Calculations on Zr$_3$CrAl$_2$C$_2$ (P3m1, no. 156) with BEEF-vdW yield a unit-cell volume of 127.4 Å³ and a number of formula units Z of 1.

Calculations on Sr3Mg2Ag2Sb4 (P-3m1) with r²SCAN yield a unit-cell volume of 324.6 Å³ and a number of formula units Z of 1.

With MACE-MPA-0 (machine-learned potential), we obtain for TaPd$_5$ (C2/m, no. 12) a unit-cell volume of 186.6 Å³, a number of atoms in the cell of 12 and a volume per atom of 15.55 Å³.

Calculations on CaLa$_2$YRu (P4/mmm, no. 123) with MACE-MPA-0 (machine-learned potential) yield a unit-cell volume (Z = 1) of 174.9 Å³.

With HSE, we obtain for V5Mo (Cmmm) a unit-cell volume (12 atoms) of 161.0 Å³ and a volume per atom of 13.42 Å³.

With r²SCAN, we obtain for Pd$_5$Ag$_7$ (C2/m, no. 12) a unit-cell volume (Z = 2) of 388.6 Å³ and a volume per atom of 16.19 Å³.

Calculations on CoAu$_3$Ni$_3$ (Imm2, no. 44) with PET-OMat-S (machine-learned potential) yield a unit-cell volume (14 atoms) of 195.4 Å³.

Calculations on ZrNiCu4 (F-43m) with r2SCAN+rVV10 yield a unit-cell volume (Z = 4) of 307.7 Å³ and a volume per atom of 12.82 Å³.

Calculations on ZrCuSiP (P4/nmm) with r²SCAN yield a unit-cell volume of 121.6 Å³ and a number of formula units Z of 2.

Calculations on Ti$_2$FeNiBi$_2$ (I$\bar{4}$2d, no. 122) with r²SCAN yield a unit-cell volume of 442.6 Å³, a number of formula units Z of 4 and a volume per atom of 18.44 Å³.

With HSE06+D3, we obtain for TaOI2 (C2/m) a unit-cell volume (16 atoms) of 439.6 Å³.

Calculations on Y$_5$Sc$_3$O$_4$ (C2, no. 5) with r2SCAN+D3(BJ)-ATM yield a unit-cell volume (Z = 2) of 439.5 Å³.

Calculations on In$_5$AlP$_5$As (P3m1, no. 156) with PET-OMAD-S (machine-learned potential) yield a unit-cell volume of 299.8 Å³ and a number of atoms in the cell of 12.

With r²SCAN, we obtain for Sc$_2$GeSiO$_7$ (Cm, no. 8) a unit-cell volume (22 atoms) of 264.9 Å³ and a volume per atom of 12.04 Å³.

With r²SCAN, we obtain for Ca$_4$Y$_2$Mg$_3$Al$_9$ (R$\bar{3}$m, no. 166) a unit-cell volume (hexagonal axes, Z = 3) of 1194 Å³.

With HSE, we obtain for Hf$_4$NiPd$_7$Al$_4$ (P$\bar{4}$3m, no. 215) a unit-cell volume of 256.7 Å³ and a number of formula units Z of 1.

Calculations on TiCoGe (P$\bar{6}$2m, no. 189) with GGA-PBEsol yield a unit-cell volume (Z = 3) of 119.4 Å³ and a volume per atom of 13.26 Å³.

Calculations on Na2Cd3Se3S (R3m) with GGA-PBEsol yield a unit-cell volume (hexagonal axes, 27 atoms) of 724.8 Å³.

Calculations on Ta$_{10}$NbV (C2/m, no. 12) with r2SCAN+rVV10 yield a unit-cell volume of 420.4 Å³ and a number of formula units Z of 2.

Calculations on LiBeP (R$\bar{3}$m, no. 166) with SCAN+rVV10 (remark: doubtful: the cell isn't fully relaxed) yield a unit-cell volume (hexagonal axes, 18 atoms) of 236.1 Å³ and a volume per atom of 13.12 Å³.

With r2SCAN+rVV10, we obtain for RhTe$_2$S$_6$ (C2/m, no. 12) a unit-cell volume (Z = 2) of 407.5 Å³ and a volume per atom of 22.64 Å³.

Calculations on Mg$_2$ZrBr$_6$ (P2$_1$/m, no. 11) with r2SCAN+rVV10 yield a unit-cell volume of 474.3 Å³, a number of atoms in the cell of 18 and a volume per atom of 26.35 Å³.

With HSE06+D3, we obtain for Ba$_3$Ho$_2$P$_4$S$_{16}$ (Pbcn, no. 60) a unit-cell volume (Z = 4) of 2360 Å³.

With r²SCAN, we obtain for Si$_4$GeSn$_3$ (Cm, no. 8) a unit-cell volume of 408.7 Å³ and a number of formula units Z of 2.